Calculated properties

According to r²SCAN+rVV10, Mg (0001)/B-terminated NbB2 (0001) (aluminium diboride type) has a work of separation of 3.15 J/m², a work of adhesion (at most twice the metal's surface energy) of 1.33 J/m², a contact angle of 0 degrees and a spacing of 1.73 Å.
At the r²SCAN+rVV10 level, R-3 CaSnO3(10-14) on P-4m2 InGaP2(112) [zincblende (110)] shows a work of separation of 1.39 J/m², a shortest distance across of 1.90 Å and an interface dipole of -0.53 eV.
According to r²SCAN+rVV10, hexagonal AgCoO2 (0001) covered by cubic SrTl (111) (remark: this method failed a lab check: work of separation) has a work of separation of 3.53 J/m².
At the r²SCAN+rVV10 level, tetragonal BaO2 (001) covered by orthorhombic GdScO3 (100) shows a work of separation of 0.787 J/m², a shortest distance across of 2.33 Å and an interface dipole of 0.862 eV.
At the r²SCAN+rVV10 level, tetragonal CuPN2 (110) covered by hexagonal MoS2 (0001) shows a work of separation of 0.47 J/m², a shortest distance across of 2.26 Å and an interface dipole of -0.39 eV.
According to r²SCAN+rVV10, Co (0001)/ZrN (001) (rock salt type) has a work of separation of 2.95 J/m², a work of adhesion (at most twice the metal's surface energy) of 2.95 J/m², a contact angle of 81.0 degrees and a spacing of 2.24 Å.
At the r²SCAN+rVV10 level, F-43m GaN(110) on P212121 Ag2GeO3(011) shows a work of separation of 1.83 J/m², a shortest distance across of 1.94 Å and an interface dipole of 0.706 eV.
At the r²SCAN+rVV10 level, R-3m Bi2GeTe4(0001) on P42/mnm GeO2(100) shows a work of separation of 0.24 J/m², a shortest distance across of 3.16 Å and an interface dipole of -0.67 eV.
At the r²SCAN+rVV10 level, tetragonal TlInSe2 (110) covered by hexagonal Ru (10-10) (remark: this method failed a lab check: work of separation) shows a work of separation of 1.33 J/m².
At the r²SCAN+rVV10 level, hexagonal CaP (10-10) covered by rhombohedral BaTiO3 (11-20) shows a work of separation of 1.21 J/m², a shortest distance across of 1.67 Å and an interface dipole of 1.15 eV.
At the r²SCAN+rVV10 level, P63mc GaN(10-10) on I4/mmm SrO2(001) shows a work of separation of 0.82 J/m², a shortest distance across of 1.98 Å and an interface dipole of 1.61 eV.
According to r²SCAN+rVV10, orthorhombic Ca2SnO4 (010) covered by rhombohedral CaSnO3 (0001) has a work of separation of 1.36 J/m², a shortest distance across of 2.19 Å and an interface dipole of -0.246 eV.